Computed values

[r²SCAN+rVV10 with HSE06 band edges] Al2SbAs in I-42d, Sb vacancy (remark: further charges may be stable): unpaired electron number in the q = +3 state = 0.00, unpaired electron number in the q = +1 state = 0.00, unpaired electron number in the q = -1 state = 0.00, unpaired electron number in the q = -2 state = 1
[r2SCAN meta-GGA] MgNi4Sn in F-43m: mean Mg Bader volume = 5.4 Å^3, mean Ni Bader volume = 13.5 Å^3, mean Sn Bader volume = 19.2 Å^3
[r2SCAN meta-GGA] orthorhombic PtSi in Pnma, +1.5% biaxial strain in the (100) plane: lowest q = 0 optical phonon frequency ν_opt (minus sign if imaginary) = -33.07 cm⁻¹
[r2SCAN meta-GGA] Th3Si2S in Immm, (010) surface: E_surf = 0.95 J/m2